Computed values

crystal; space group; system; method; remark; result
beta-Ge3N4; P63/m; conduction electrons; r2SCAN with spin–orbit coupling; -; "highest power factor over relaxation time (300 K) 2.1 ×10¹⁰ W/(m K² s); highest power factor over relaxation time (600 K) 5.7 ×10¹⁰ W/(m K² s); highest power factor over relaxation time (900 K) 10 ×10¹⁰ W/(m K² s)"
Mo1 O8 V2; C2/m; conduction electrons; HSE06 with spin–orbit coupling; -; "highest power factor over relaxation time (300 K) 6.0 ×10¹⁰ W/(m K² s); highest power factor over relaxation time (600 K) 12 ×10¹⁰ W/(m K² s); highest power factor over relaxation time (900 K) 17 ×10¹⁰ W/(m K² s)"
Cd2 O1 S1; I-42d; conduction electrons; HSE06 with spin–orbit coupling; -; "highest power factor over relaxation time (300 K) 1.6 ×10¹⁰ W/(m K² s); highest power factor over relaxation time (600 K) 4.3 ×10¹⁰ W/(m K² s); highest power factor over relaxation time (900 K) 7.8 ×10¹⁰ W/(m K² s)"
Rb2TiBr6; Fm-3m; holes; r2SCAN with spin–orbit coupling; -; "highest power factor over relaxation time (300 K) 19 ×10¹⁰ W/(m K² s); highest power factor over relaxation time (600 K) 42 ×10¹⁰ W/(m K² s); highest power factor over relaxation time (900 K) 54 ×10¹⁰ W/(m K² s)"
Cu1 In3 P2 Te2; P-4m2; free holes; r2SCAN with spin–orbit coupling; The undoped crystal's own electrons and holes change the coefficient by 10 μV/K or more up to 10¹⁹ per cm³ at 600 K and up to 10¹⁹ at 900 K, and the second set's often at heavier doping and lower temperature too. Those values, of which some even have their sign reversed, hang on the gap, and on giving electrons and holes the same relaxation time. r2SCAN usually makes a gap too narrow. HSE06 gives these bands a gap of 0.66 eV; "highest power factor over relaxation time (300 K) 8.4 ×10¹⁰ W/(m K² s); highest power factor over relaxation time (600 K) 26 ×10¹⁰ W/(m K² s); highest power factor over relaxation time (900 K) 43 ×10¹⁰ W/(m K² s)"
Hg2CdS3; Cmc21; holes; r2SCAN with spin–orbit coupling; The undoped crystal's own electrons and holes change the coefficient by 10 μV/K or more up to 10¹⁸ per cm³ at 600 K and up to 10¹⁹ at 900 K, and the second set's often at heavier doping and lower temperature too. Those values, of which some even have their sign reversed, hang on the gap, and on giving electrons and holes the same relaxation time. r2SCAN usually makes a gap too narrow. HSE06 gives these bands a gap of 1.02 eV; highest power factor over relaxation time (with a coefficient of at least 100 microvolt per K, 300 K) 8.9 ×10¹⁰ W/(m K² s)
Cr2 Mo1 Si6; C222; free holes; r2SCAN with spin–orbit coupling; The undoped crystal's own electrons and holes change the coefficient by 10 μV/K or more up to 10¹⁹ per cm³ at 600 K and up to 10²⁰ at 900 K, and the second set's often at heavier doping and lower temperature too. Those values hang on the gap, and on giving electrons and holes the same relaxation time. HSE06 gives these bands a gap of 1.10 eV; "highest power factor over relaxation time (300 K) 12 ×10¹⁰ W/(m K² s); highest power factor over relaxation time (600 K) 38 ×10¹⁰ W/(m K² s); highest power factor over relaxation time (900 K) 60 ×10¹⁰ W/(m K² s)"
half-Heusler TbNiSb; F-43m; holes; r2SCAN with spin–orbit coupling; The undoped crystal's own electrons and holes change the coefficient by 10 μV/K or more up to 10¹⁹ per cm³ at 600 K and up to 10²⁰ at 900 K, and the second set's often at heavier doping and lower temperature too. Those values hang on the gap, and on giving electrons and holes the same relaxation time. In the DFT code and without spin-orbit coupling, HSE06 gives these bands a gap of 0.47 eV; "highest power factor over relaxation time (300 K) 9.9 ×10¹⁰ W/(m K² s); highest power factor over relaxation time (600 K) 28 ×10¹⁰ W/(m K² s); highest power factor over relaxation time (900 K) 49 ×10¹⁰ W/(m K² s)"